Simulation summary

TiPdAuZn [F-43m] | r2SCAN meta-GGA | formation energy -0.48 eV per atom
ZnAl2SiN4 [I-42m] | r²SCAN+rVV10 | computed band gap 3.79 eV